MgNi6Al8 (R-3, rhombohedral) / r²SCAN / CIELAB lightness L* 72 / CIELAB a* -2 / CIELAB b* 6 / CIE 1976 a,b chroma 6
amorphous niobium tantalum tellurium oxide (Nb0.35Ta0.07Te0.58O2.21) / r2SCAN+rVV10 (remark: a learned potential made the glass) / density 5.38 g/cm3
CsYHgSe3 (Cmcm) / r2SCAN+rVV10 / average phonon frequency of the Cs atoms 56 cm-1 / average phonon frequency of the Y atoms 128 cm-1 / average phonon frequency of the Hg atoms 68 cm-1 / average phonon frequency of the Se atoms 132 cm-1
Cu3Ir4Pb2 (P-3m1, trigonal) / r2SCAN+SOC / density of states within about 0.2 eV of the Fermi energy 0.459 states/eV per atom